Calculated properties

* YBiSn2O7 in Imma: r²SCAN elastic constant (C11) 299 GPa, elastic constant (C12) 125 GPa, elastic constant (C13) 118 GPa, elastic constant (C22) 301 GPa, elastic constant (C23) 115 GPa, elastic constant (C33) 310 GPa